First-principles data

With r2SCAN, from the elastic constants, we obtain for CuZn15Sn16Sb32 (copper zinc tin antimonide) (P-4) a polycrystalline longitudinal sound velocity of 3.77 km s⁻¹, a shear-wave speed in the polycrystal of 2.07 km s⁻¹ and a ΘD (elastic) of 216 K.